DFT results

| compound | symmetry | functional | remark | result |
|---|---|---|---|---|
| InAlP$_{2}$ | I2$_{1}$2$_{1}$2$_{1}$ | r²SCAN | - | unit cell volume 733.8 Å³; number of formula units Z 8 |
| Sr2ZrSnO6 | I4/m | PBEsol | - | unit cell volume 270.2 Å³; number of atoms in the cell 20 |
| Ba$_{24}$NiHf$_{5}$O$_{36}$ | P$\bar{3}$ | r²SCAN | - | unit cell volume 1193 Å³; number of atoms in the cell 66; volume per atom 18.07 Å³ |
| C$_{8}$H$_{4}$Cl$_{2}$N$_{2}$ | C2/c | r2SCAN+D3(BJ) | - | unit cell volume (64 atoms) 765.2 Å³ |
| CaPtGe | P2$_{1}$3 | r²SCAN | - | unit cell volume 269.1 Å³; number of atoms in the cell 12; volume per atom 22.42 Å³ |
| HfAu$_{3}$ | Pmmn | PET-OMATPES (a learned potential that was trained on r2SCAN), at its own relaxed structure and not DFT's | - | unit cell volume (Z = 2) 143.2 Å³ |
| NbSnS$_{2}$Se$_{2}$ | P3m1 | r2SCAN+D3(BJ) | - | unit cell volume 135.5 Å³; number of atoms in the cell 6 |
| CoPtPd$_{4}$Ni$_{2}$ | R3m | EAM (force field) | - | unit cell volume (hexagonal axes) 326.4 Å³; number of formula units Z 3 |
| Hf$_{2}$ZrN$_{2}$ | P$\bar{3}$c1 | r²SCAN | - | unit cell volume (30 atoms) 421.2 Å³ |
| ScAlB$_{4}$ | Pmmm | PET-OMat-S (machine-learned potential) | - | unit cell volume (6 atoms) 54.96 Å³ |
| zinc-blende Si$_{0.5}$Ge$_{0.5}$ | - | r²SCAN | - | unit cell volume (8 atoms) 170.4 Å³ |
| PbMgS2 | C2/m | rVV10 | doubtful: it relaxed to a cell whose proportions differ from the given one's by over 8% | unit cell volume (Z = 2) 180.9 Å³; volume per atom 22.61 Å³ |
| ordered MoSe$_{1.75}$S$_{0.25}$ | Cm | GFN1-xTB (tight binding) | doubtful: it relaxed to a cell whose proportions differ from the given one's by over 8% | unit cell volume 479.0 Å³; number of atoms in the cell 24 |
| RhCo2Ni | Pmm2 | PBE | - | unit cell volume (4 atoms) 47.48 Å³; volume per atom 11.87 Å³ |
| ScMoC$_{2}$ | R$\bar{3}$m | r²SCAN | - | unit cell volume (hexagonal axes) 133.1 Å³; number of formula units Z 3 |
| SnSiO$_{4}$ | P6$_{3}$ | HSE06 | - | unit cell volume 234.8 Å³; number of formula units Z 2 |
| Ti$_{3}$GaN$_{2}$ | P6$_{3}$/mmc | MACE-MPA-0 (machine-learned potential) | - | unit cell volume (12 atoms) 143.4 Å³ |
| Sn$_{3}$Ge$_{2}$Pb | I$\bar{4}$m2 | PBEsol | - | unit cell volume (Z = 2) 379.2 Å³; volume per atom 31.60 Å³ |
| Ta$_{5}$VCN$_{2}$ | P3m1 | r²SCAN | - | unit cell volume 117.5 Å³; number of atoms in the cell 9 |
| Mg$_{2}$NiPd | Fm$\bar{3}$m | revTPSS | - | unit cell volume 235.4 Å³; number of atoms in the cell 16 |
| Cd$_{2}$HgZnTe$_{4}$ | Pm | r²SCAN | - | unit cell volume 268.4 Å³; number of formula units Z 1 |
| Sr3Sc2HfO9 | P-3m1 | SevenNet-0 (machine-learned potential) | - | unit cell volume 212.6 Å³; number of formula units Z 1 |
| GeRuO$_{4}$ | P$\bar{4}$2$_{1}$m | r²SCAN | - | unit cell volume (Z = 2) 119.5 Å³ |
| stannite copper zinc germanium selenide | - | r²SCAN | - | unit cell volume 348.6 Å³; number of atoms in the cell 16 |
| zinc aluminum telluride | I$\bar{4}$ | r2SCAN+rVV10 | - | unit cell volume 425.7 Å³; number of formula units Z 2 |
| Ca3Y2LuRh6 | Cmmm | HSE06 | - | unit cell volume (24 atoms) 472.9 Å³; volume per atom 19.70 Å³ |
| PtCu$_{5}$ | P$\bar{3}$m1 | MACE-MPA-0 (machine-learned potential) | - | unit cell volume 77.21 Å³; number of formula units Z 1 |
| aluminum tantalate | Cmmm | r²SCAN | - | unit cell volume 123.8 Å³; number of formula units Z 2 |
| galena (lead sulfide) | - | PBEsol | - | unit cell volume (8 atoms) 204.8 Å³ |
| Y2HfGeO7 | Cm | PBE | - | unit cell volume (Z = 4) 564.8 Å³ |
| MgAlGeN$_{3}$ | I$\bar{4}$2d | r²SCAN | - | unit cell volume 539.5 Å³; number of atoms in the cell 48 |
| Fr$_{2}$LuAgBr$_{6}$ | Fm$\bar{3}$m | PET-MAD-S 1.6 (machine-learned potential) | - | unit cell volume 1408 Å³; number of formula units Z 4 |